Simulation summary

[DFT (r2SCAN)] Al host with H solute at T = 800 K: free energy of segregation to grain boundaries = -0.174 eV, segregation energy at the deepest site = -0.359 eV, volume added per dissolved atom = 4.234 Å³
[DFT (r2SCAN)] Al host with Ge solute at T = 850 K: free energy of segregation to grain boundaries = -0.375 eV, segregation energy at the deepest site = -0.427 eV, volume added per dissolved atom = 1.99 Å³